When La4N5Zr in I4, tetragonal is calculated with r2SCAN meta-GGA, the La 5d projected DOS at the Fermi level (states/eV per La atom) is 0.38, the La 4f projected DOS at the Fermi level (states/eV per La atom) is 0.039, the Zr 4d projected DOS at the Fermi level (states/eV per Zr atom) is 0.12 and the N 2p projected DOS at the Fermi level (states/eV per N atom) is 0.046. When W3Tc in Cmmm is calculated with r2SCAN meta-GGA, the total magnetic moment per atom is 0.00 Bohr magnetons per atom.